First-principles data

r²SCAN+rVV10 predicts that the (211) facet of CdTl$_{2}$Br$_{2}$Cl$_{2}$ in I4/mmm has a γ$_{surf}$ of 0.27 J/m2.
r²SCAN predicts that the (10$\bar{1}$1) facet of Ga$_{2}$Au$_{2}$ZrHf in P$\bar{6}$m2 has a γ$_{surf}$ of 1.81 J/m2.
r²SCAN+rVV10 gives the (320) surface of CdBeTe2 in Pna21 a γ$_{surf}$ of 0.41 J/m2.
r²SCAN predicts that the (001) facet of magnesium manganite in I4$_{1}$/amd (differently terminated) (remark: may be polar) has a γ$_{surf}$ of 1.13 J/m2.
r²SCAN predicts that the (110) facet of HfCa$_{2}$O$_{4}$ in Pbca has a γ$_{surf}$ of 1.29 J/m2.
r²SCAN predicts that the (001) facet of Al$_{3}$YO$_{6}$ in C2/c (10.2 Å thick film) has a γ$_{surf}$ of 1.58 J/m2.
r²SCAN+rVV10 gives a BeAg2SiS4(121) slab in I-4, no. 82 a γ$_{surf}$ of 0.69 J/m2.
LDA predicts that the (010) surface of V5Ir in Cmmm (6.2 Å film) (remark: doubtful: it includes the strain energy of another functional's geometry) has a γ$_{surf}$ of 3.75 J/m2.